r2SCAN run on GaY6Se5 in C2/m, monoclinic finished: principal EFG component V_zz at the Ga site = 0.37 ×10²¹ V/m², EFG asymmetry parameter η at the Ga site = 0.15, magnitude of the Ga quadrupole coupling constant = 1.53 MHz, highest Ga NQR frequency = 0.768 MHz
r²SCAN+rVV10 run on Ti4Nb4Zn in I4/mmm, (100) surface, 4.7 Å film finished: WF = 3.7 eV
r2SCAN run on GaTb4SbS9 in Aea2, orthorhombic finished: enthalpy of formation = -1.8 eV atom⁻¹
PBEsol run on ordered CsSn0.5Ge0.5I3 in R3m, rhombohedral, under uniaxial strain of +2% in the [11-20] direction finished: average strain perpendicular to the loading direction = -0.646 %
PBEsol run on In2PdRh in P4/mmm, tetragonal, P4/mmm-ordered, unlike-pair fraction 67% finished: average volume per atom = 17 Å^3/atom
r2SCAN run on Fe6Si5 in C2/m, monoclinic finished: magnetization = 0.98 T, spin polarisation P(E_F) = -27 %
r²SCAN+rVV10 run on Cs2AgI in Cmcm finished: Cs 5p orbital occupancy per atom = 6.0, occupied Cs 5p band center relative to the Fermi level = -10.43 eV, Ag 4d orbital occupancy per atom = 10, occupied Ag 4d band center relative to the Fermi level = -4.36 eV, I 5p orbital occupancy per atom = 5.7, occupied I 5p band center relative to the Fermi level = -3.96 eV
r²SCAN+U+rVV10 run on MoF5 in Pbcm, orthorhombic finished: shear modulus μ = 9.5 GPa, Young's modulus E = 23.7 GPa, Poisson ratio = 0.24, mass per unit volume = 3.64 g/cm^3, bulk modulus B = 14.8 GPa, universal anisotropy factor A_U = 0.70; vs expt.: MoF5 (monoclinic, C2/m): density = 3.44 g/cm³
r2SCAN run on Al6Ga3Co2Ba in P6/mmm, hexagonal finished: Ga 4p orbital occupancy per atom = 2.2, occupied Ga 4p band center relative to the Fermi level = -4.01 eV, Al 3p orbital occupancy per atom = 2.2, occupied Al 3p band center relative to the Fermi level = -3.55 eV
r2SCAN run on SnCdLi2 in Fm-3m, cubic finished: resistivity temperature coefficient α at 300 K = 0.35 % per K, volume resistivity at 77 K = 5.8 μΩ-cm, resistivity of a 8 nm nanowire along the most favorable of the three axes at 300 K = 37 μΩ-cm, current-weighted electron mean free path at 300 K = 5.1 nm, Drude scattering time τ at 300 K = 4.4 fs, electronic thermal conductivity κ_e at 300 K estimated using the Wiedemann-Franz law = 28 W/(m·K)
r2SCAN run on AlGa2Zn4 in R-3m, rhombohedral finished: abs. cross section per particle volume (small sphere in water, 400–700 nm) = 3.3 μm²/μm³, abs. cross section per particle volume (small sphere in water, 700–1350 nm) = 0.97 μm²/μm³
r2SCAN run on Ba2AgScO4 in P4/mmm finished: root-mean-square displacement of Ag along one axis at 0 K = 0.042 Å, root-mean-square displacement of Ba along one axis at 0 K = 0.037 Å, root-mean-square displacement of Sc along one axis at 0 K = 0.041 Å, root-mean-square displacement of O along one axis at 0 K = 0.065 Å
HSE06 run on Sn2AsS in R-3m, rhombohedral finished: density of states within about 0.2 eV of the Fermi energy = 0.431 states/eV per atom, mean Fermi speed = 7.284 10⁵ m/s
r2SCAN run on LiNbO3-type TiZnO3 (remark: signs depend on the cell's orientation) finished: nonlinear optical coefficient d33 = -25.6 pm/V, nonlinear optical coefficient d31 = -0.22 pm/V, nonlinear optical coefficient d22 = 0.22 pm/V
HSE06 run on Cd4Hf3SnO12 in P-1, +3% uniaxial strain along [001] finished: calculated E_g^dir = 3.679 eV, median energy of optical transitions = 9.592 eV
CAM-B3LYP run on MnCl2Br2 in P-1, triclinic finished: calculated maximum bandgap in the neighbourhood of the Fermi energy = 3.929 eV, calculated gap between the highest occupied and lowest unoccupied levels = 3.929 eV, maximum atom-resolved spin moment = 3.481 μB
LDA run on Y2GeCl2 in R-3m, rhombohedral, ultrathin sheet, layer count 1 (remark: doubtful: it includes the strain energy of another functional's geometry) finished: enthalpy of formation = -1.8 eV atom⁻¹
r2SCAN run on MoDyO4F in P2_1/c, monoclinic, for T = 300 K finished: phonon thermal conductivity along the a axis = 2.5 W/(m·K), κ_L,b = 2.2 W/(m·K), κ_L along c = 2.9 W/(m·K)
r²SCAN+rVV10 with HSE06 band edges run on CdAs2 (100) (I4_122)/BaAgSb (11-20) (P6_3/mmc) heterointerface, lattice match 2 finished: valence-band edge of CdAs2 above that of BaAgSb = -0.773 eV, conduction-band edge of CdAs2 above that of BaAgSb = -0.219 eV
MACE-MPA-0 (machine-learned potential) run on Ti5Mo4Ir in P4/mmm finished: arithmetic mean of the Voigt and Reuss shear moduli = 25.38 GPa, Young's modulus (Voigt–Reuss–Hill average) = 72.03 GPa, elastic constant C11 = 203.8 GPa, elastic constant C12 = 128.8 GPa, elastic constant C13 = 107.9 GPa, elastic constant C33 = 233.1 GPa
r2SCAN run on RbSn2P3O12 in R-3, rhombohedral (remark: without LO-TO splitting) finished: highest Γ-point phonon frequency = 1207 cm⁻¹
r2SCAN run on SnPd7As2Te2 in I4/mmm, tetragonal finished: Drude plasma frequency = 4.54 eV, root-mean-square Fermi velocity = 6.53 ×10⁵ m/s, bulk resistivity × electron mean free path = 18.1 ×10⁻¹⁶ Ω m², min. plasma freq. = 1.32 eV, ħω_p (max) = 5.48 eV, ρλ along the most favorable axis = 12.6 ×10⁻¹⁶ Ω m²
r²SCAN+rVV10 run on HgCuRb2Cl6 in I4/mmm, tetragonal finished: m* of holes parallel to the (001) plane = 1.3 m0, c-axis hole effective mass = 1.7 m0
r²SCAN+rVV10 run on AsP in P3m1, trigonal finished: CIE 1976 lightness = 65, a* (CIELAB colour) = 1, color parameter b* = -2, C*_ab = 3